orthorhombic Mg1 P2 Sr2 in Cmc2₁, No. 36 was studied in derived from diffusion Monte Carlo on cohesion (with LDA's fixed nodes) and from the RPA on formation and cohesion (on r²SCAN's orbitals), where its shortfall of the RPA's cohesive energy equals 0.06 eV per atom.
Within derived from diffusion Monte Carlo on cohesion (with LDA's fixed nodes) and from the RPA on formation and cohesion (on r²SCAN's orbitals), rhombohedral Na6 O6 Te1 in R-3, No. 148 is found to have a shortfall of the RPA's cohesive energy of 0.09 eV per atom.
Within derived from diffusion Monte Carlo on cohesion (with LDA's fixed nodes) and from the RPA on formation and cohesion (on r²SCAN's orbitals), trigonal Mg1 Na2 O8 S2 in P-3, No. 147 is found to have a shortfall of the RPA's cohesive energy of 0.22 eV per atom.